r²SCAN predicts that Zr2Rh5Ir (space group Pbam, no. 55) has an elastic constant C11 of 430 GPa, an elastic constant C12 of 108 GPa, an elastic constant C13 of 181 GPa, an elastic constant C22 of 428 GPa, an elastic constant C23 of 181 GPa and an elastic constant C33 of 358 GPa.

r2SCAN+rVV10 gives CsKAuSb (space group P21/m, no. 11) an elastic constant C11 of 36.3 GPa, an elastic constant C12 of 9.6 GPa, an elastic constant C13 of 16.5 GPa, an elastic constant C22 of 26.4 GPa, an elastic constant C23 of 19.1 GPa and an elastic constant C33 of 32.1 GPa.

r²SCAN predicts that La3Mg3IrIn2 (space group P-62m) has an elastic constant C11 of 79.7 GPa, an elastic constant C12 of 35.9 GPa, an elastic constant C13 of 35.4 GPa, an elastic constant C33 of 79.5 GPa and an elastic constant C44 of 31.0 GPa.

r2SCAN+rVV10 predicts that Al2Se2S (space group C2/m, no. 12) has an elastic constant C46 of -0.3 GPa.

r²SCAN gives Au3P11 (space group Cm, no. 8) an elastic constant C44 of 50.2 GPa, an elastic constant C55 of 39.3 GPa, an elastic constant C66 of 34.9 GPa, an elastic constant C15 of 13.4 GPa, an elastic constant C25 of -0.1 GPa and an elastic constant C35 of -0.2 GPa.

r2SCAN+U gives Mn3V2Si3O12 (space group P-1, no. 2) an elastic constant C44 of 62.3 GPa, an elastic constant C55 of 68.1 GPa, an elastic constant C66 of 65.0 GPa, an elastic constant C14 of 0.0 GPa, an elastic constant C15 of -2.2 GPa and an elastic constant C16 of -1.1 GPa.

r²SCAN gives V3Ru4Ge (space group R-3m, no. 166) an elastic constant C11 of 397 GPa, an elastic constant C12 of 172 GPa, an elastic constant C13 of 173 GPa, an elastic constant C33 of 425 GPa, an elastic constant C44 of 105 GPa and an elastic constant C14 of -13.4 GPa.

r²SCAN gives Co28Ni (space group I-43m, no. 217) an elastic constant C11 of 354 GPa, an elastic constant C12 of 150 GPa and an elastic constant C44 of 53.5 GPa.

r²SCAN predicts that PbUO4 (space group Pbcm, no. 57) has an elastic constant C44 of 33.4 GPa, an elastic constant C55 of 26.1 GPa and an elastic constant C66 of 22.2 GPa.

r²SCAN gives Sr2RhPdGa4 (space group Amm2, no. 38) an elastic constant C11 of 96.6 GPa, an elastic constant C12 of 68.2 GPa, an elastic constant C13 of 31.8 GPa, an elastic constant C22 of 126 GPa, an elastic constant C23 of 32.5 GPa and an elastic constant C33 of 74.9 GPa.

r2SCAN+rVV10 predicts that C16H24Mn2N2O10 (space group P-1, no. 2) has an elastic constant C44 of 7.7 GPa, an elastic constant C55 of 10.6 GPa, an elastic constant C66 of 28.7 GPa, an elastic constant C14 of 3.2 GPa, an elastic constant C15 of 2.4 GPa and an elastic constant C16 of -12.5 GPa.

r²SCAN predicts that Sr2SnO2Se2 (space group C2/m) has an elastic constant C11 of 117 GPa, an elastic constant C12 of 32.5 GPa, an elastic constant C13 of 38.1 GPa, an elastic constant C22 of 115 GPa, an elastic constant C23 of 30.1 GPa and an elastic constant C33 of 84.6 GPa.

r²SCAN predicts that 57R-SiC has an elastic constant C11 of 523 GPa, an elastic constant C12 of 111 GPa, an elastic constant C13 of 52.0 GPa, an elastic constant C33 of 576 GPa, an elastic constant C44 of 175 GPa and an elastic constant C14 of 2.8 GPa.

r²SCAN predicts that Y4GaS2 (space group Cmcm) has an elastic constant C11 of 125 GPa, an elastic constant C12 of 63.2 GPa, an elastic constant C13 of 40.6 GPa, an elastic constant C22 of 117 GPa, an elastic constant C23 of 56.5 GPa and an elastic constant C33 of 138 GPa.

r2SCAN+U gives Cs3Mo6O2(PO4)2(P2O7)4 (space group P-1, no. 2) an elastic constant C45 of 3.4 GPa, an elastic constant C46 of -2.0 GPa and an elastic constant C56 of -2.4 GPa.

r²SCAN gives LaSnF7 (space group P21, no. 4) an elastic constant C11 of 58.3 GPa, an elastic constant C12 of 31.6 GPa, an elastic constant C13 of 24.5 GPa, an elastic constant C22 of 39.3 GPa, an elastic constant C23 of 14.1 GPa and an elastic constant C33 of 117 GPa.